Computed values

Sc3NiPd [P21/m] / r2SCAN / E_above_hull: 38 meV per atom / E_coh: 4.71 eV/atom / electronic density of states at the Fermi level N(E_F): 0.90 per eV per atom / Sommerfeld parameter γ from the bare DOS at E_F: 10.65 mJ/(mol K²) / theoretical density: 5.24 g/cm^3
BaMg2FeH8 [P-3m1] / r2SCAN / isochoric molar heat capacity at 50 K: 24 J/(mol K) / isochoric molar heat capacity at 100 K: 59 J/(mol K) / isochoric molar heat capacity at 200 K: 104 J/(mol K) / isochoric molar heat capacity at 298 K: 142 J/(mol K) / isochoric molar heat capacity at 600 K: 218 J/(mol K) / isochoric molar heat capacity at 1000 K: 260 J/(mol K)
TiRhPt [Imm2] / PBEsol+DMFT / Sommerfeld constant: 7.680 mJ/(mol K²)
VW [P4/nmm] / PBEsol+DMFT / Sommerfeld constant: 4.866 mJ/(mol K²)